| Compound | Space group | Method | Result |
|---|---|---|---|
| GaCuFe2 | P4/mmm | r2SCAN+SOC | orbital moment per Cu atom (M ∥ c) 0.002 Bohr magnetons; orbital contribution to the Cu magnetic moment with spins oriented along the a axis 0.003 Bohr magnetons |
| KNa4GeAs3 | Pnma | r2SCAN+rVV10 | principal EFG component Vzz at the K site -0.82 ×10²¹ V/m²; electric field gradient asymmetry η at the potassium nucleus 0.38; K quadrupolar coupling constant CQ (absolute value) 1.19 MHz; highest K NQR frequency 0.611 MHz; principal EFG component Vzz at the Ge site 13.6 ×10²¹ V/m²; electric field gradient asymmetry η at the germanium nucleus 0.15 |